1. LaIrBr in P-3m1: r2SCAN+rVV10 interband transition threshold 0.73 eV, fraction of incident sunlight absorbed by an opaque specimen 60 %, T_lum (film thickness 10 nm) 42 %, width of the energy range where the principal components of Re ε differ in sign 0.00 eV, average interband ε₂ between 800 and 2500 nm 9.6
2. TlSe-type InGaSe2 in I4/mcm: r2SCAN+rVV10 interband transition threshold 1.51 eV, fraction of incident sunlight absorbed by an opaque specimen 65 %, T_lum (film thickness 10 nm) 40 %, width of the energy range where the principal components of Re ε differ in sign 0.00 eV, average interband ε₂ between 800 and 2500 nm 0.17